Calculated properties

With r²SCAN, we obtain for Ir$_{3}$Ni$_{3}$Nb$_{2}$ (Pmmm, no. 47) an energy above hull of 46 meV/atom, a cohesive energy of 6.48 eV/atom, a states at Fermi level of 0.41 per eV per atom, an unenhanced Sommerfeld coefficient of 7.84 mJ/(mol K²), a density of 14.36 g/cm³ and a formation energy with spin-orbit coupling of -0.450 eV/atom.